{"compound": "tetragonal P₃Rh₄Sr", "space_group": "P4/mmm, No. 123", "method": "r2SCAN meta-GGA", "B_0 [GPa]": 124}
{"compound": "orthorhombic Sc₅Se₂Si₂", "space_group": "Cmce, No. 64", "method": "r2SCAN meta-GGA", "B_0 [GPa]": 87}